First-principles data

Within derived from displacements and Berry phases for the dielectric response (r²SCAN+U), Na₂NiTiO₄ (space group C2/c) is found to have a lowest polar phonon frequency of 166 cm⁻¹.